1. thortveitite (scandium pyrosilicate) in No. 12: r2SCAN meta-GGA magnetic moment 0.00 μB/formula unit
2. perovskite lutetium nickelate in No. 62: r2SCAN meta-GGA magnetic moment 1.0 μB/formula unit
3. Cl10 H6 N2 Si2 in No. 1: r²SCAN+D4 total magnetic moment per formula unit 0.00 μB
4. Re(NH3)2O(OH)2·2H2O in No. 14: r²SCAN+rVV10 total magnetic moment 0.00 μB per formula unit
5. Mo7Si3 in P1: r2SCAN meta-GGA net moment 0.00 μB per formula unit
6. Sr3V2H2O5 in Immm: r2SCAN meta-GGA net moment 0.00 μB/formula unit
7. zinc cobalt sulfide ZnCoS2 in No. 26: r²SCAN+rVV10 magnetic moment 0.00 μB/formula unit
8. molybdenum manganese telluride MoMn3Te4 in No. 215: SOGGA (remark: doubtful; another spin order may be lower) magnetic moment 9.09 μB per formula unit
9. MgNiRhGa in F-43m: r2SCAN meta-GGA magnetic moment 0.00 μB/formula unit
10. CdI2-type cobaltous bromide: DFT-LDA (remark: other calculations of this phase find no net moment) total spin moment 3.00 μB per formula unit
11. As1 Sb1 U1 in No. 129: r²SCAN+rVV10 net moment per formula unit 0.00 μB
12. LuUAl4 intermetallic in No. 216: GGA-PBE net moment per formula unit 0.00 μB
13. Pt2ThO6 in P21/m: r²SCAN+rVV10 magnetic moment per formula unit 0.00 μB
14. P2 Ra2 S6 in No. 2: r²SCAN+rVV10 net magnetic moment 0.00 μB per formula unit
15. potassium molybdenum bromide K3Mo2Br9 in No. 176: r²SCAN+U+rVV10 total spin moment 0.00 μB per formula unit
16. CdFeOTe in Cmmm: GGA-PBE magnetic moment per formula unit 0.00 μB